Computed values

Calculations on Bi₄Ca₁₂N₃S in Im3̄m with r2SCAN+rVV10 yield a Bi-site V_zz of -2.49 ×10²¹ V/m², an electric field gradient asymmetry η at the bismuth nucleus of 0.00, a size of the Bi NMR quadrupolar coupling C_Q of 25.4 MHz, a highest-frequency Bi NQR line of 4.23 MHz, a N-site V_zz of -1.94 ×10²¹ V/m² and an electric field gradient asymmetry η at the nitrogen nucleus of 0.00.
Calculations on the La-Zn-In compound La₃Zn₂In₂ in C2/m with r2SCAN yield a Zn-site V_zz of -2.41 ×10²¹ V/m², an electric field gradient asymmetry η at the zinc nucleus of 0.01, a size of the Zn NMR quadrupolar coupling C_Q of 7.10 MHz, a highest-frequency Zn NQR line of 2.13 MHz, an In-site V_zz of 10.6 ×10²¹ V/m² and an electric field gradient asymmetry η at the indium nucleus of 0.97.